Calculated properties

Interstitial O (O_i) in MgGe2O5 (space group P-1) was studied in r2SCAN with HSE06 band edges, where its unpaired electrons (charge +2) equals 0.00, its unpaired electrons (charge +1) equals 1, its unpaired electrons (charge 0) equals 0.00, its unpaired electrons (charge -1) equals 1 and its unpaired electrons (charge -2) equals 0.00.